Simulation summary

Crystal & Space group & Case & Functional & Remark & Result \\
\hline
rhombohedral Al₄InCuS₈ & R3m, No. 160 & T = 600 K & r2SCAN & - & 50% thermal conductivity accumulation frequency at 100 nm grain size 58 cm⁻¹; 90% thermal conductivity accumulation frequency at 100 nm grain size 189 cm⁻¹ \\
trigonal Al₂GaP₂As & P3m1, No. 156 & 2 GPa & PBEsol & - & computed bandgap energy 1.21 eV \\
triclinic GaAu₆Ge & P1̄, No. 2 & - & r2SCAN & - & formation energy from the elements 0.01 eV per atom \\
zircon-type yttrium orthovanadate & - & - & r2SCAN & - & specific isochoric heat capacity c_v at T = 298 K 0.542 J/g·K \\
TiV2Mo & Immm & on the lattice of TiV2Cr & PBEsol & - & v_t (polycrystal) 2.901 km/s; Debye temperature (elastic) 412.1 K \\
LiTa3O8 & C2/c & C on O's site, site 8f at 0.12 0.2 0.6 & r2SCAN with HSE06 band edges & further charges may be stable & (+4/+2) level relative to the valence band maximum 2.84 eV; (+4/+2) level's depth below the conduction band minimum 2.10 eV; (+2/-2) level relative to the valence band maximum 3.13 eV; (+2/-2) level's depth below the conduction band minimum 1.81 eV \\
orthorhombic PtK₂As₂ & Cmcm, No. 63 & p-type conduction & r2SCAN with spin–orbit coupling & The undoped crystal's own electrons and holes change the coefficient by 10 μV/K or more up to 10¹⁸ per cm³ at 300 K, up to 10²⁰ at 600 K and up to 10²⁰ at 900 K, and the second set's often at heavier doping and lower temperature too. Those values hang on the gap, and on giving electrons and holes the same relaxation time. r2SCAN usually makes a gap too narrow. HSE06 gives these bands a gap of 0.86 eV & S (600 K, doping 1e+18 cm⁻³) 59 μV/K; S (600 K, doping 1e+19 cm⁻³) 156 μV/K; S (600 K, doping 1e+20 cm⁻³) 253 μV/K; S (600 K, doping 1e+21 cm⁻³) 54 μV/K \\
orthorhombic lanthanum gallate & Imma, No. 74 & - & r2SCAN & - & energy spacing of the two uppermost valence bands 0.12 eV \\
Ba2AgAuAs2 & P-6m2 & - & r2SCAN+rVV10 & - & elastic stiffness constant C11 125 GPa; elastic stiffness constant C12 43.9 GPa; elastic stiffness constant C13 29.5 GPa; elastic stiffness constant C33 77.9 GPa; elastic stiffness constant C44 31.3 GPa \\
CdSe/CdS₀.₃₇₅Se₀.₃₇₅Te₀.₂₅ heterojunction, pseudomorphic on GaSb(001) & - & - & HSE06 with spin–orbit coupling & - & conduction-band offset (CdS₀.₃₇₅Se₀.₃₇₅Te₀.₂₅ minus CdSe) 0.119 eV; valence-band offset (CdSe minus CdS₀.₃₇₅Se₀.₃₇₅Te₀.₂₅) -0.202 eV; computed band gap of CdSe 1.388 eV; computed band gap of CdS₀.₃₇₅Se₀.₃₇₅Te₀.₂₅ 1.305 eV \\
Pnma TiB(001) on R3m InSe(0001) & - & - & r2SCAN+rVV10 & this method failed a lab check: work of separation & interfacial work of separation 1.87 J/m² \\
orthorhombic Au₃Tm & Pmmn, No. 59 & - & HSE06 & 4f levels left out & computed bandgap energy 0.00 eV \\
amorphous Al₃NO₃ & - & Cl replacing O, site-averaged, E_F at the VBM, chemical potentials referenced to molecular Cl₂ and O₂ & HSE06 & this method failed its lab check in oxides; a learned potential made the glass; the carrier often lies away from the defect & formation energy E^f[X^q] at q = 0 6.04 eV; formation energy E^f[X^q] at q = -1 10.15 eV \\
Au2Al3 & R-3m & - & r2SCAN & - & formation energy from the elements -0.43 eV per atom \\
monoclinic ordered In₀.₅Ga₀.₅S₀.₅Te₀.₂₅Se₀.₂₅ & Pm, No. 6 & - & HSE06 & - & computed E_g (direct) 2.037 eV \\
Sc3Ag2Ga3 & Cmcm & - & r2SCAN & - & average Bader volume per Sc atom 12.5 Å3; average Bader volume per Ag atom 23.6 Å3; average Bader volume per Ga atom 22.3 Å3 \\